When Pr2O2(CN2) in #164 (calculated at 300 K) is calculated with DFT-r2SCAN, the median speed (heat carriers along the best direction) is 2.2 km/s and the median lifetime (heat carriers along the best direction) is 9.8 ps.